Calculated properties

r²SCAN run on PdAuZnGa (F-43m) finished: average volume per atom = 15.1 Å³ per atom
r²SCAN run on CeCo2P2 (I4/mmm, #139) finished: dNN(Co–P) = 2.25 Å, dNN(Ce–P) = 3.02 Å
r2SCAN+U run on Rb2MnZr3O8 (R3m, #160) finished: energy above the convex hull = 58 meV atom⁻¹, density ρ = 4.21 g/cm^3
r²SCAN run on Ti2Se (Pnma), at 600 K finished: frequency below which phonons contribute 50% of κL = 76 cm⁻¹, frequency below which phonons contribute 90% of κL = 159 cm⁻¹
r2SCAN with HSE06 band edges run on CuAu-I GaAlAs2, As antisite on the Ga site (AsGa) finished: 0–0 transition energy for electron capture starting from charge state +1 = 1.03 eV, reorganisation energy λ for electron capture by a centre of charge +1 = 0.17 eV, avg. phonon energy (e⁻ capture at q = +1) = 30 meV, S (Huang–Rhys, lower bound) for e⁻ capture at q = +1 = 5.7, classical activation energy for non-radiative electron capture by a centre of charge +1 = 1.07 eV, emission maximum assuming radiative electron capture by a center of charge +1 = 0.86 eV
r²SCAN run on Th2SbN2 (I4/mmm, #139) finished: interband ε2 at 0.5 eV = 3.4, interband ε2 at 0.75 eV = 1.1, interband ε2 at 1 eV = 0.79, interband ε2 at 1.25 eV = 0.58, interband ε2 at 1.5 eV = 0.95, interband ε2 at 2 eV = 1.1
r²SCAN run on In2GaAsSb2 (P-4m2, #115), under 6 GPa finished: relative change in volume ΔV/V0 = -9.121 %
r²SCAN run on SrCaAl4O8 (Imm2) finished: phonon free energy at 50 K = 80 meV atom⁻¹, phonon free energy at 100 K = 79 meV atom⁻¹, phonon free energy at 200 K = 71 meV atom⁻¹, phonon free energy at 298 K = 57 meV atom⁻¹, phonon free energy at 600 K = -21 meV atom⁻¹, phonon free energy at 1000 K = -176 meV atom⁻¹